According to r²SCAN, Ba2Y(CO3)2F3 (Pbcn) has a phonon free energy at 50 K of 82 meV/atom, a phonon free energy at 100 K of 80 meV/atom, a phonon free energy at 200 K of 68 meV/atom, a phonon free energy at 298 K of 49 meV/atom, a phonon free energy at 600 K of -43 meV/atom and a phonon free energy at 1000 K of -217 meV/atom.
At the r²SCAN+rVV10 level, Mg4CdTe5 (P3m1) shows a phonon free energy at 50 K of 26 meV/atom, a phonon free energy at 100 K of 19 meV/atom, a phonon free energy at 200 K of -6 meV/atom, a phonon free energy at 298 K of -43 meV/atom, a phonon free energy at 600 K of -198 meV/atom and a phonon free energy at 1000 K of -463 meV/atom.
At the r²SCAN level, monoclinic Be2Sn2AsP3 (C2, No. 5) shows a phonon free energy at 50 K of 53 meV/atom, a phonon free energy at 100 K of 51 meV/atom, a phonon free energy at 200 K of 39 meV/atom, a phonon free energy at 298 K of 18 meV/atom, a phonon free energy at 600 K of -84 meV/atom and a phonon free energy at 1000 K of -276 meV/atom.
At the r²SCAN level, monoclinic Ag2Ga2TeS3 (C2, No. 5) shows a phonon free energy at 50 K of 30 meV/atom, a phonon free energy at 100 K of 24 meV/atom, a phonon free energy at 200 K of 1 meV/atom, a phonon free energy at 298 K of -33 meV/atom, a phonon free energy at 600 K of -178 meV/atom and a phonon free energy at 1000 K of -431 meV/atom.
According to r²SCAN+U, orthorhombic MnFeGaO4 (Imma, No. 74) has a phonon free energy at 50 K of 65 meV/atom, a phonon free energy at 100 K of 64 meV/atom, a phonon free energy at 200 K of 56 meV/atom, a phonon free energy at 298 K of 41 meV/atom, a phonon free energy at 600 K of -41 meV/atom and a phonon free energy at 1000 K of -207 meV/atom.
At the r²SCAN+rVV10 level, BiTeI (P3m1) shows a phonon free energy at 50 K of 12 meV/atom, a phonon free energy at 100 K of 2 meV/atom, a phonon free energy at 200 K of -34 meV/atom, a phonon free energy at 298 K of -82 meV/atom, a phonon free energy at 600 K of -273 meV/atom and a phonon free energy at 1000 K of -588 meV/atom.
According to r²SCAN, rhombohedral Er4YAl15 (R-3m, No. 166) has a phonon free energy at 50 K of 39 meV/atom, a phonon free energy at 100 K of 37 meV/atom, a phonon free energy at 200 K of 23 meV/atom, a phonon free energy at 298 K of 0.0 meV/atom, a phonon free energy at 600 K of -114 meV/atom and a phonon free energy at 1000 K of -325 meV/atom.
According to r²SCAN+rVV10, triclinic CuSb2F12 (P-1, No. 2) has a phonon free energy at 50 K of 57 meV/atom, a phonon free energy at 100 K of 54 meV/atom, a phonon free energy at 200 K of 42 meV/atom, a phonon free energy at 298 K of 21 meV/atom, a phonon free energy at 600 K of -82 meV/atom and a phonon free energy at 1000 K of -273 meV/atom.
At the r²SCAN level, tetragonal La2EuS4 (I-42d, No. 122) shows a phonon free energy at 50 K of 30 meV/atom, a phonon free energy at 100 K of 26 meV/atom, a phonon free energy at 200 K of 7 meV/atom, a phonon free energy at 298 K of -24 meV/atom, a phonon free energy at 600 K of -160 meV/atom and a phonon free energy at 1000 K of -400 meV/atom.
According to r²SCAN, monoclinic Gd2Si2O7 (P21/c, No. 14) has a phonon free energy at 50 K of 81 meV/atom, a phonon free energy at 100 K of 79 meV/atom, a phonon free energy at 200 K of 70 meV/atom, a phonon free energy at 298 K of 54 meV/atom, a phonon free energy at 600 K of -27 meV/atom and a phonon free energy at 1000 K of -188 meV/atom.
According to r²SCAN+rVV10, NaSbF4 (P21/c) has a phonon free energy at 50 K of 44 meV/atom, a phonon free energy at 100 K of 40 meV/atom, a phonon free energy at 200 K of 24 meV/atom, a phonon free energy at 298 K of -2 meV/atom, a phonon free energy at 600 K of -120 meV/atom and a phonon free energy at 1000 K of -336 meV/atom.
According to r²SCAN, monoclinic NaSH (P21/m, No. 11) has a phonon free energy at 50 K of 88 meV/atom, a phonon free energy at 100 K of 85 meV/atom, a phonon free energy at 200 K of 69 meV/atom, a phonon free energy at 298 K of 45 meV/atom, a phonon free energy at 600 K of -68 meV/atom and a phonon free energy at 1000 K of -269 meV/atom.